DFT results

Compound  Symmetry  System  Method  Remark  Result  measured
2H-silver gallate  -  -  HSE03  -  theoretical band gap 1.9 eV  AgGaO2 (β, cristobalite type): band gap = 2.18 eV
K2FeO3  Cmcm  double counting: following, kelvin: 600  PBEsol+DMFT at 600 K, paramagnetic  -  largest persistent on-site moment along one axis in the paramagnetic DMFT solution 3.6 Bohr magnetons; maximum DMFT instantaneous local moment √⟨m_z²⟩ 3.82 Bohr magnetons  -
AlSbF6  R-3, rhombohedral  -  r²SCAN  -  net magnetization 0.0 μ_B/atom  -
ZrSeTe  P3m1, trigonal  two-dimensional crystal, 3-layer stack  r²SCAN+D3(BJ)  -  cleavage energy Ecl 0.4 J/m^2  -
BaLiI3  Cmcm, orthorhombic  temperature: 300  PET-OMat, anharmonic (SCPH), at 300 K (on a structure that the potential relaxed and DFT didn't)  -  volume at 300 K from SCPH with a machine-learned potential 39.34 Å³ per atom  -
ThSbN  P4/nmm, tetragonal  -  r²SCAN+rVV10  -  ρ 8.88 g/cm3; E_compound − E_competing phases -2 meV/atom; E_coh per atom 6.14 eV atom⁻¹; density of states at the Fermi energy 0.18 per eV per atom  -
AlScB4  Immm, orthorhombic  -  r²SCAN  -  energy width of the hyperbolic regime 0.00 eV; C* 2; lightness index L* 70; CIELAB a* 0.00; b* -1; minimum plasma energy over polarizations 4.57 eV  -
AlYF6  Fm-3m, cubic  -  r²SCAN0  -  net magnetization 0.0 μ_B/atom  -
Sn2Cs3Br7  I4/mmm, tetragonal  -  r²SCAN+rVV10  -  ρ 4.09 g/cm3; E_compound − E_competing phases 9 meV/atom; E_coh per atom 3.10 eV atom⁻¹  -
Cu2ICl  P-4m2, tetragonal  -  PBEsol  doubtful: the cell and its end members may not have kept one structure  alloy formation enthalpy from the F-43m parent compounds CuI and CuCl 26.22 meV/atom  -
Ag7Mg  I4/mmm, tetragonal  -  r²SCAN  -  ρ 9.32 g/cm3; E_compound − E_competing phases 1 meV/atom; E_coh per atom 2.79 eV atom⁻¹; density of states at the Fermi energy 0.27 per eV per atom  -
RbKCuP  Pnma  -  r²SCAN+rVV10  -  net magnetization 0.0 μ_B/atom  -
cubic indium(III) phosphide  F-43m, cubic  -  GLLB-SC  -  electron effective mass m* 0.08 m₀  electron mass = 0.08 m_e (300 K)
titanium digermanide  -  (010)-cut slab, approximately 11 Å thick  PBE  -  E_vac − EF 4.5 eV  -
Cs2Hg3Se4  C222  -  r²SCAN+rVV10  -  net magnetization 0.0 μ_B/atom  -
Cd center in Al18Ga12In6N36  -  -  VASP (PBE)  -  energy level above the valence-band maximum (VBM) 0.3968 eV; base-10 logarithm of the hole capture coefficient -7.08 cm³/s; temperature of the DLTS peak 205 K; PL emission energy 2.94 eV  -
Ga2PbO4  Ama2, orthorhombic  -  HSE06  -  theoretical band gap 4.8 eV  -
CuKTe  P63/mmc, hexagonal  -  r²SCAN  -  mean atomic volume 29 Å³ per atom  -
CrAl2Te4  I4/m, tetragonal  -  r²SCAN  -  ρ 4.57 g/cm3; E_compound − E_competing phases 63 meV/atom; E_coh per atom 3.28 eV atom⁻¹  -
BeTa2Si  Amm2, orthorhombic  wavelength: 633, thickness: 10  PBEsol, for the best-conducting or the mean polarisation  above a zero of ε1 at 0.85 eV that is too damped to count  lowest plasmon energy for the most conductive or the average polarisation 20.53 eV  -
TaS2Cl2  P-1, triclinic  -  DD-r²SCANH with spin-orbit coupling  -  theoretical band gap 3.0 eV  -
Zr2InC MAX phase  P63/mmc  -  r²SCAN  -  modulus of rigidity 89 GPa; E 216 GPa  -
Rb2ScInCl6  Fm-3m  -  HSE06  -  theoretical Eg (direct) 3.29 eV  -
Na2Pt3Se  R-3m  -  PBEsol  -  net magnetization 0.0 μ_B/atom  -